DFT results

[harmonic phonons in HSE06 (as a correction to r²SCAN's)] CuAg2RbTe2 (space group C2/m, No. 12): wavenumber of the lowest-lying q = 0 optical phonon at the HSE06 level (negative for an unstable mode) = 25 cm⁻¹, HSE06 hybrid-functional frequency of the top Gamma-point mode excluding the LO shift = 151 cm⁻¹, phonon ω_min over cell-doubling q (HSE06, < 0 if imaginary) = 13 cm⁻¹, largest imaginary phonon frequency (HSE06, given as negative, 0 if none) = 0 cm⁻¹, highest phonon wavenumber from the HSE06 hybrid functional = 164 cm⁻¹, mean phonon wavenumber at the HSE06 level = 83 cm⁻¹
[harmonic phonons in HSE06 (as a correction to r²SCAN's)] NbTaZr2Pb2Tl2O12 (space group Pm, No. 6), element: Zr: wavenumber of the lowest-lying q = 0 optical phonon at the HSE06 level (negative for an unstable mode) = 21 cm⁻¹, HSE06 hybrid-functional frequency of the top Gamma-point mode excluding the LO shift = 851 cm⁻¹, phonon ω_min over cell-doubling q (HSE06, < 0 if imaginary) = 6 cm⁻¹, highest phonon wavenumber from the HSE06 hybrid functional = 851 cm⁻¹